First-principles data

1. monoclinic NdCrOS2 [C2/m, monoclinic]: r2SCAN (remark: 4f levels left out; 4f moments left out) hydrostatic pressure coefficient of the energy gap 24.6 meV/GPa, computed ∂Eg/∂(ln V) -2.84 eV, logarithmic volume derivative of the magnetic moment 0.32, K 115 GPa
2. orthorhombic Cu2CoO3 [Pmmn, orthorhombic]: r2SCAN+U hydrostatic pressure coefficient of the energy gap 2.7 meV/GPa, computed ∂Eg/∂(ln V) -0.27 eV, computed logarithmic volume derivative of the minimum direct bandgap 0.33 eV, logarithmic volume derivative of the magnetic moment 0.16, K 98.3 GPa
3. C30H32Cl2Cu2N6O2S2 [C2/m]: r2SCAN+rVV10 hydrostatic pressure coefficient of the energy gap -8.4 meV/GPa, computed ∂Eg/∂(ln V) 0.11 eV, computed logarithmic volume derivative of the minimum direct bandgap 0.16 eV, K 13.4 GPa
4. orthorhombic Na3VOS3 [Cmc21, orthorhombic]: r2SCAN hydrostatic pressure coefficient of the energy gap 2.3 meV/GPa, computed ∂Eg/∂(ln V) -0.07 eV, computed logarithmic volume derivative of the minimum direct bandgap -0.09 eV, K 30.1 GPa
5. monoclinic Sr4BiO(PO4)3 [P21/m, monoclinic]: r2SCAN hydrostatic pressure coefficient of the energy gap 31.0 meV/GPa, computed ∂Eg/∂(ln V) -2.49 eV, computed logarithmic volume derivative of the minimum direct bandgap -2.25 eV, K 80.1 GPa
6. Na2SiP2 [Ibam]: r2SCAN hydrostatic pressure coefficient of the energy gap 1.1 meV/GPa, computed ∂Eg/∂(ln V) -0.04 eV, computed logarithmic volume derivative of the minimum direct bandgap 0.44 eV, K 34.4 GPa
7. tetragonal Hf2ZrGeO8 [I-42m, tetragonal]: r2SCAN hydrostatic pressure coefficient of the energy gap 16.5 meV/GPa, computed ∂Eg/∂(ln V) -3.67 eV, computed logarithmic volume derivative of the minimum direct bandgap -3.18 eV, K 222 GPa
8. triclinic C24H20FeN10O2 [P-1, triclinic]: r2SCAN+rVV10 hydrostatic pressure coefficient of the energy gap -44.1 meV/GPa, computed ∂Eg/∂(ln V) 0.54 eV, computed logarithmic volume derivative of the minimum direct bandgap 0.54 eV, logarithmic volume derivative of the magnetic moment -0.05, K 12.3 GPa
9. trigonal holmium oxysulfide (Ho2O2S) [P-3m1, trigonal]: r2SCAN (remark: 4f levels left out) hydrostatic pressure coefficient of the energy gap 17.3 meV/GPa, computed ∂Eg/∂(ln V) -2.33 eV, computed logarithmic volume derivative of the minimum direct bandgap -3.38 eV, K 134 GPa
10. cubic Fr2KScF6 [Fm-3m, cubic]: r2SCAN hydrostatic pressure coefficient of the energy gap 153 meV/GPa, computed ∂Eg/∂(ln V) -5.69 eV, computed logarithmic volume derivative of the minimum direct bandgap -6.52 eV, K 37.2 GPa
11. monoclinic C14H16CdN2O6S [C2/c, monoclinic]: r2SCAN+rVV10 hydrostatic pressure coefficient of the energy gap -26.7 meV/GPa, computed ∂Eg/∂(ln V) 0.55 eV, computed logarithmic volume derivative of the minimum direct bandgap 0.55 eV, K 20.6 GPa
12. In3GaSb4 [I-42m]: r2SCAN+rVV10 hydrostatic pressure coefficient of the energy gap 130 meV/GPa, computed ∂Eg/∂(ln V) -6.23 eV, computed logarithmic volume derivative of the minimum direct bandgap -6.23 eV, K 47.9 GPa